First-principles data

Crystal  Symmetry  System  Method  Lowest Γ-point phonon frequency excluding acoustic modes (imaginary reported as negative) [cm^-1]
SrAg2S2  I41/amd  -  PET-OMAD-S (machine-learned potential)  18.80
Y3Rh2Ag  P4/mmm  -  HSE06 hybrid DFT  58.72
LaScPt2Zn  I-4m2  -  HSEsol  74.22
Cu2HgSiSe4  I-42m  -3% biaxial strain in the (001) plane  DFT (PBEsol)  34.43